Ga3CuY2 in Cm, #8 | PET-OMAD-S (machine-learned potential) | unit-cell volume 226.8 Å³ | number of formula units Z 2
half-Heusler PdScSb | PBEsol+SOC | unit-cell volume (Z = 4) 249.3 Å³
BaSbO3 in C2/m | PBEsol | unit-cell volume (20 atoms) 301.2 Å³
Sn2Mg2S3Se in R-3m, #166 | MS0 | unit-cell volume (hexagonal axes) 520.7 Å³ | number of formula units Z 3
Ni4V5Si4 in I4/m, #87 | PBE | unit-cell volume (26 atoms) 323.2 Å³ | volume per atom 12.43 Å³
CoCu3Al5 in P2/m | SevenNet-0 (machine-learned potential) | unit-cell volume (Z = 1) 139.2 Å³
Ni2Zr2GeSb in I-42d, #122 | r2SCAN+rVV10 | unit-cell volume (24 atoms) 425.8 Å³
W3SeO12 in Pmm2, #25 | SevenNet-l3i5 (machine-learned potential) | unit-cell volume 223.0 Å³ | number of formula units Z 1 | volume per atom 13.94 Å³